We ran BEEF-vdW on C₄TaV₃ (Pm3̄m) and found that its volume of the unit cell is 77.51 Å³, its number of formula units Z is 1 and its volume per atom is 9.689 Å³.
When BiEuO₃ (P4/nmm) is calculated with r²SCAN+rVV10, the volume of the unit cell (10 atoms) is 159.7 Å³.
When HfRh₃Ta₂Zn₆ (Cmm2) is calculated with r²SCAN+SOC, the volume of the unit cell is 361.2 Å³ and the number of formula units Z is 2.
We ran PET-MAD-S 1.6 (machine-learned potential) on hafnium carbide (R3m) and found that its volume of the unit cell (hexagonal axes) is 1044 Å³ and its number of atoms in the cell is 66.
When AlIrLiNb (P4̄2m) is calculated with r2SCAN meta-GGA, the volume of the unit cell is 236.2 Å³, the number of formula units Z is 4 and the volume per atom is 14.76 Å³.
When MnP-type iridium monosilicide (Pnma) is calculated with r2SCAN meta-GGA, the volume of the unit cell is 113.0 Å³ and the number of formula units Z is 4.
We ran optB88-vdW on ordered Bi₂Te₁.₅S₀.₅Se (Pm) and found that its volume of the unit cell (10 atoms) is 320.5 Å³.
When AgCu2Cl3 (I-4m2) is calculated with PET-OMAD-S (machine-learned potential), the volume of the unit cell is 245.9 Å³ and the number of atoms in the cell is 12.
When Ge₄Ni₁₇Si₃Ti₆ (I4mm) is calculated with DFT (PBEsol), the volume of the unit cell (Z = 2) is 712.2 Å³ and the volume per atom is 11.87 Å³.
We ran r2SCAN meta-GGA on potassium permanganate (Pnma) and found that its volume of the unit cell (Z = 4) is 375.8 Å³.
When nickel(III) oxide (P2/m) is calculated with r²SCAN+U, the volume of the unit cell (Z = 4) is 202.0 Å³.
When Fe6GaAl (Cmmm) is calculated with r2SCAN meta-GGA, the volume of the unit cell (64 atoms) is 772.5 Å³.
When CaZn (Pm3̄m) is calculated with TM, the volume of the unit cell (Z = 1) is 47.75 Å³.
We ran r²SCAN+rVV10 on Y2O2(O2) (C2/m) and found that its volume of the unit cell is 645.6 Å³, its number of formula units Z is 8 and its volume per atom is 13.45 Å³.
When Ti2W (C2/m) is calculated with r2SCAN meta-GGA, the volume of the unit cell is 199.3 Å³ and the number of formula units Z is 4.
We ran r2SCAN meta-GGA on LaAuOS (Cmme) and found that its volume of the unit cell is 311.8 Å³ and its number of formula units Z is 4.
When ordered Sr₀.₇₅Ca₀.₂₅Sb₂ (Cm) is calculated with HSE06 hybrid DFT, the volume of the unit cell is 755.8 Å³, the number of atoms in the cell is 24 and the volume per atom is 31.49 Å³.
When Ir₈PdPt (P4/m) is calculated with DFT-LDA, the volume of the unit cell is 139.4 Å³, the number of atoms in the cell is 10 and the volume per atom is 13.94 Å³.
We ran r²SCAN+D3(BJ) on C₄H₂₁NO₆ (P2₁/m) (remark: doubtful: two programs disagree under rVV10) and found that its volume of the unit cell is 486.7 Å³ and its number of formula units Z is 2.
When InNNb₃ (Cmcm) is calculated with PET-MAD-S 1.6 (machine-learned potential), the volume of the unit cell (20 atoms) is 321.8 Å³ and the volume per atom is 16.09 Å³.
We ran DFT-LDA on NNaSn (P6₃mc) and found that its volume of the unit cell (Z = 2) is 99.49 Å³.
We ran r²SCAN+SOC on GaZn₂Zr (I4/mmm) and found that its volume of the unit cell is 135.1 Å³, its number of atoms in the cell is 8 and its volume per atom is 16.89 Å³.
When ClCs₂NO₂ (Amm2) is calculated with HSE06+D3, the volume of the unit cell is 298.3 Å³, the number of atoms in the cell is 12 and the volume per atom is 24.86 Å³.
We ran DFT (PBEsol) on TaMoZnPt (Pmmm) and found that its volume of the unit cell is 60.67 Å³ and its number of formula units Z is 1.
When Lu₂O₇Pb₂ (Fd3̄m) is calculated with r2SCAN meta-GGA, the volume of the unit cell (88 atoms) is 1177 Å³.
We ran DFT (PBEsol) on Mg₂Te₃Zn (Cc) and found that its volume of the unit cell (Z = 4) is 755.5 Å³.
We ran r2SCAN meta-GGA on Na2ScO6Cl (R-3) and found that its volume of the unit cell (hexagonal axes) is 301.4 Å³, its number of atoms in the cell is 30 and its volume per atom is 10.05 Å³.
When BiEuO₉W₂ (Pnma) is calculated with PBE+D3, the volume of the unit cell is 740.5 Å³ and the number of atoms in the cell is 52.
When Al₂CFe₂La₂ (C2/m) is calculated with MS-PBEl, the volume of the unit cell is 263.2 Å³ and the number of atoms in the cell is 14.
When Ge₅N₁₈Ti₁₀ (Cm) is calculated with r2SCAN meta-GGA, the volume of the unit cell is 698.3 Å³, the number of atoms in the cell is 66 and the volume per atom is 10.58 Å³.
When AuFe₂Pd₃ (P4/mmm) is calculated with r2SCAN meta-GGA, the volume of the unit cell (6 atoms) is 87.36 Å³.
When Pd2AuZn (Cmmm) is calculated with HSE06 hybrid DFT, the volume of the unit cell (Z = 2) is 121.7 Å³.